Computed values

formula  symmetry  method  result
Ge2SiO6  Cm  r2SCAN+rVV10  bulk elastic modulus 84 GPa
ZnAuAs  F-43m  PET-OMat-S (machine-learned potential)  formation energy from the elements 0.05 eV/atom
NbP2  C2/m  GGA-PBEsol  bulk elastic modulus 167 GPa
V3O2N2H  P-6m2  GGA-PBE  mass per unit volume 5.32 g/cc; energy relative to the most stable decomposition products 83 meV per atom; atomisation energy per atom 5.81 eV/atom; electronic density of states at the Fermi level N(E<sub>F</sub>) 0.43 per eV per atom